{"compound": "YSc3Ni2 intermetallic", "space_group": "Pmc2_1", "method": "DFT (r2SCAN)", "cell volume V [Å³]": 246.2, "number of atoms in the cell": 12}
{"compound": "cubic PtBi2", "method": "hybrid DFT (HSE06)", "volume of the conventional unit cell [Å³]": 305.0, "number of formula units Z": 4}
{"compound": "rock-salt ZnO", "space_group": "Fm-3m", "method": "DFT (r2SCAN)", "conventional cell volume (8 atoms) [Å³]": 77.76, "volume per atom [Å³]": 9.720}
{"compound": "Bi2Se2Te", "space_group": "Immm", "method": "PET-OMat-S+D3(BJ) (machine-learned potential)", "remark": "doubtful: it relaxed to a cell whose proportions differ from the given one's by over 8%", "unit cell volume [Å³]": 326.6, "number of atoms in the cell": 10}
{"compound": "NiRu", "space_group": "P4/mmm", "method": "CHGNet 0.3.0 (machine-learned potential)", "cell volume V [Å³]": 24.65, "number of atoms in the cell": 2}
{"compound": "HoTiO3Cl", "space_group": "C2/m", "method": "r2SCAN+rVV10", "volume of the conventional unit cell [Å³]": 348.7, "number of formula units Z": 4}
{"compound": "Ni2Rh6Ga intermetallic", "space_group": "C2/c", "method": "DFT (r2SCAN)", "unit cell volume [Å³]": 474.8, "number of atoms in the cell": 36, "volume per atom [Å³]": 13.19}
{"compound": "Zr8Cu2GaPd intermetallic", "space_group": "P422", "method": "DFT-PBEsol", "unit cell volume (Z = 1) [Å³]": 227.8}
{"compound": "Rb2HfS3 (rubidium hafnium sulfide)", "space_group": "P6_3/mcm", "method": "r2SCAN+rVV10", "cell volume (12 atoms) [Å³]": 332.8}
{"compound": "InGaAl2Se5S", "space_group": "Pm", "method": "DFT-PBEsol", "unit cell volume (10 atoms) [Å³]": 252.9, "volume per atom [Å³]": 25.29}
{"compound": "IrRh7 intermetallic", "space_group": "Fm-3m", "method": "hybrid DFT (HSE06)", "volume of the unit cell (32 atoms) [Å³]": 433.3}
{"compound": "NaNi3Al4O12 (sodium nickel aluminum oxide)", "space_group": "C2/m", "method": "DFT (r2SCAN)", "volume of the conventional unit cell (Z = 2) [Å³]": 416.4, "volume per atom [Å³]": 10.41}